First-principles data

Formula	Method	Remark	Result
a-Ti₀.₉La₀.₁O₁.₉₅ gate dielectric on GaN	r2SCAN with hybrid band edges	a learned potential made the glass; this method failed a lab check: barrier for electrons	conduction band offset (Ti₀.₉La₀.₁O₁.₉₅ minus GaN) 0.713 eV
orthorhombic Ir₂Si(010)/hexagonal MoS₂(0001)	r2SCAN+rVV10 with HSE06 band edges	this method failed a lab check: a barrier's change between two metals on one substrate	n-SBH 0.63 eV; p-SBH 0.82 eV
fcc Cu(100)/orthorhombic RuAs₂(101)	r2SCAN+rVV10 with HSE06 band edges	this method failed a lab check: a barrier's change between two metals on one substrate	n-SBH 0.53 eV; p-SBH 0.47 eV
H-terminated diamond(111)–La₃In interface	r2SCAN with HSE06 band edges	this method failed its lab check	n-SBH 3.70 eV; p-SBH 1.60 eV